First-principles data

We ran DFT (PBE) on B3 Cr2 W1 in Amm2 and found that its cell volume is 218.3 Å³, its number of formula units Z is 4 and its volume per atom is 9.098 Å³.